DFT results

| Crystal | Space group | System | observed | Theory | Remark | Result |
|---|---|---|---|---|---|---|
| Ba9 O30 Sr1 Ti10 | P4, no. 75 | - | - | revPBE+D3 | - | formation enthalpy -3.10 eV/atom |
| strontium hafnate (SrHfO3) | Cmcm, no. 63 | +3% (001) biaxial strain | unstrained SrHfO3 (cubic perovskite, Pm-3m): band gap = 6.1 eV | PBEsol | - | calculated band-gap energy 2.89 eV |
| Gd3 Li4 Pb4 | Immm, no. 71 | - | - | r2SCAN | - | magnetic moment per atom 0.00 μB/atom |
| largely disordered PtTl/HfO2 interface, with 4.5 O/nm² at the interface | - | - | - | r2SCAN | a learned potential made the glass | Φm of the separated electrode 4.639 eV |